Computed values

1. gray As: PW91 cell volume (hexagonal axes, 6 atoms) 137.8 Å³, volume per atom 22.97 Å³
2. Rb₂NaAmCl₆ (space group C2/m): r²SCAN+rVV10 cell volume 597.2 Å³, number of formula units Z 2
3. CsCdScSe3 (space group Cmcm): r²SCAN+rVV10 cell volume (Z = 4) 700.1 Å³
4. CsRbOsO₄ (space group I4̄): r²SCAN+rVV10 cell volume 361.3 Å³, number of atoms in the cell 14, volume per atom 25.80 Å³
5. Cu4AgAl5 (space group P4/mmm): r²SCAN cell volume (10 atoms) 137.4 Å³, volume per atom 13.74 Å³
6. Ni₂SnS₄ (space group Fd3̄m): r²SCAN+rVV10 cell volume (56 atoms) 1005 Å³, volume per atom 17.95 Å³
7. Ba2TaRuO6 (space group P4/mmm): r²SCAN cell volume (10 atoms) 134.4 Å³, volume per atom 13.44 Å³
8. ordered Sn₀.₅Si₀.₅C (space group P6̄m2): r²SCAN+rVV10 cell volume (4 atoms) 68.13 Å³
9. 4H-ZnS: GGA-PBEsol cell volume 153.9 Å³, number of formula units Z 4, volume per atom 19.24 Å³
10. Th₄Si₃S (space group I4/mmm): r²SCAN cell volume (16 atoms) 428.0 Å³
11. In₃AuO₆ (space group P1̄): GGA-PBEsol cell volume 123.5 Å³, number of atoms in the cell 10
12. PtNiCu₂ (space group R3m): SevenNet-l3i5 (machine-learned potential) cell volume (hexagonal axes, 12 atoms) 155.7 Å³
13. LaPd₅Al₂ (space group I4/mmm): PET-OMat-S (machine-learned potential) cell volume 270.0 Å³, number of formula units Z 2, volume per atom 16.87 Å³
14. Ti₂Ni₃Cu₃ (space group R32): MACE-MPA-0 (machine-learned potential) cell volume (hexagonal axes) 302.7 Å³, number of formula units Z 3, volume per atom 12.61 Å³
15. SrO (space group Pm3̄m): DFT-LDA cell volume (Z = 1) 28.02 Å³
16. rhombohedral BiFeO3 (space group R3c): PET-OMat-S (machine-learned potential) cell volume (hexagonal axes, 30 atoms) 387.9 Å³, volume per atom 12.93 Å³
17. InTe₂ (space group P3̄m1): r²SCAN+rVV10 cell volume 90.18 Å³, number of atoms in the cell 3
18. PbLa10S16 (space group P-4): r²SCAN cell volume 676.1 Å³, number of atoms in the cell 27
19. SnGeSi₂O₈ (space group Immm): r²SCAN cell volume 221.6 Å³, number of formula units Z 2, volume per atom 9.234 Å³
20. La₄P₄SeS₃ (space group Pmn2₁): HSE cell volume 560.5 Å³, number of atoms in the cell 24, volume per atom 23.35 Å³
21. NbReSeTe₃ (space group P3m1): vdW-DF-C09 cell volume (6 atoms) 143.4 Å³, volume per atom 23.89 Å³
22. CaAl₂Se₄ (space group Cccm): GGA-PBEsol cell volume 682.6 Å³, number of atoms in the cell 28
23. Cd₈S₆SeTe (space group R3m): r²SCAN cell volume (hexagonal axes, 48 atoms) 1292 Å³, volume per atom 26.91 Å³
24. rock-salt LiCl (space group Fm-3m): GGA-PBEsol cell volume 129.6 Å³, number of atoms in the cell 8
25. Li4SnSiAs4 (space group Amm2): GGA-PBE cell volume 425.7 Å³, number of formula units Z 2
26. ZnCd5O6 (space group P31m): GGA-PBEsol cell volume (Z = 1) 183.3 Å³
27. CrTiZrN3 (space group I4mm): PET-OMat-S (machine-learned potential) cell volume 124.9 Å³, number of formula units Z 2
28. Ni₈Ga (space group I4/mmm): r²SCAN cell volume 193.6 Å³, number of formula units Z 2
29. Cs₃LiBS₄ (space group P1̄): GGA-PBE cell volume 607.3 Å³, number of atoms in the cell 18
30. In3P2As (space group P-3m1): r²SCAN cell volume (6 atoms) 129.0 Å³
31. HfZrTiN3 (space group Imm2): PET-MAD-S 1.6 (machine-learned potential) cell volume (12 atoms) 134.2 Å³, volume per atom 11.18 Å³
32. rutile-type RuO₂: r²SCAN+D3(BJ) cell volume (6 atoms) 61.99 Å³, volume per atom 10.33 Å³